Simulation summary

[r²SCAN] orthorhombic CoTiS2 (Pnma): total spin moment = 0.00 μB per formula unit
[HSE06] cubic IrCo2Ga (F-43m): total spin moment = 3.47 μB per formula unit
[r2SCAN+rVV10] monoclinic TaNbCl8 (C2): total spin moment = 0.00 μB per formula unit
[r²SCAN] orthorhombic Ca3EuH8 (Cmmm) (remark: the magnetic order is undecided): total spin moment = 6.94 μB per formula unit